compound & symmetry & functional & formation energy per atom [eV/atom] \\
\hline
Mg₂ZrRh₄Sn & P4/mmm & DFT (r2SCAN) & -0.78 \\